tetragonal ZnIn₂Te₄(100)/tetragonal CuInTe₂(001) stack by r2SCAN+rVV10 with HSE06 band edges -> valence offset (film less substrate) -0.395 eV, conduction offset (film less substrate) 0.220 eV
orthorhombic Si₂N₂O(110)/rhombohedral Al₂O₃(011̄2) stack by r2SCAN+rVV10 with HSE06 band edges -> valence offset (film less substrate) 1.37 eV, conduction offset (film less substrate) -0.180 eV
cubic TiPtGe(110)/cubic Lu₂Sn₂O₇(110) stack by r2SCAN+rVV10 with HSE06 band edges -> valence offset (film less substrate) 3.54 eV, conduction offset (film less substrate) 0.59 eV
orthorhombic AlInN₂(100) [wurtzite (11-20)]/hexagonal MoSe₂(0001) stack by r2SCAN+rVV10 with HSE06 band edges -> valence offset (film less substrate) -0.263 eV, conduction offset (film less substrate) 0.851 eV
rhombohedral KHoS₂(101̄4)/cubic Ge(110) stack by r2SCAN+rVV10 with HSE06 band edges (remark: 4f levels left out) -> valence offset (film less substrate) -2.16 eV, conduction offset (film less substrate) 0.354 eV
Cmcm Sr2Ta2O7(010) on P-3m1 BaMg2Sb2(0001) by r2SCAN+rVV10 with HSE06 band edges -> valence offset (film less substrate) -4.37 eV, conduction offset (film less substrate) -1.17 eV
orthorhombic SnS(100)/orthorhombic InS(010) stack by r2SCAN+rVV10 with HSE06 band edges -> valence offset (film less substrate) 0.415 eV, conduction offset (film less substrate) -0.244 eV
cubic Cu₃TaSe₄(100)/TiO₂(112) (I4₁/amd) stack by r2SCAN+rVV10 with HSE06 band edges -> valence offset (film less substrate) 2.65 eV, conduction offset (film less substrate) 1.45 eV